Simulation summary

formula  space group  method  molecular N2 adsorption energy (DFT, r2SCAN) [eV]
(001) orthorhombic Dy2Ru2Sn surface  Immm, #71  DFT-r2SCAN  -0.46